| compound | space group | theory | result |
|---|---|---|---|
| LaHg2Bi | P4/mmm | r²SCAN+rVV10 | conventional cell volume 110.8 Å³; number of atoms in the cell 4 |
| Au5Ga2Al2 | P-1 | r2SCAN | volume of the unit cell (Z = 1) 158.0 Å³ |